We ran r²SCAN on ScZr₂AlN (#123) and found that its electrons per atom (filled shells, Sc 3d) is 1.8, its band centre from the Fermi level (filled shells, Sc 3d) is -2.35 eV, its electrons per atom (filled shells, Zr 4d) is 2.9, its band centre from the Fermi level (filled shells, Zr 4d) is -2.43 eV, its electrons per atom (filled shells, Al 3p) is 2.5 and its band centre from the Fermi level (filled shells, Al 3p) is -2.46 eV. When Y₅Sc₃Sb₈ (#166) is calculated with r²SCAN+rVV10, the energy of formation is -1.29 eV/atom. When electrons in Ba3CaNb2O9 (P-3m1) is calculated with r²SCAN+SOC, the highest power factor over relaxation time (300 K) is 28 ×10¹⁰ W/(m K² s), the highest power factor over relaxation time (600 K) is 61 ×10¹⁰ W/(m K² s) and the highest power factor over relaxation time (900 K) is 82 ×10¹⁰ W/(m K² s). When Fm-3m Co2MnGa(110) on Pm-3m NiAl(110) is calculated with r²SCAN+rVV10, the work of separation is 4.45 J/m², the shortest distance across is 2.41 Å and the contact potential is -0.11 eV.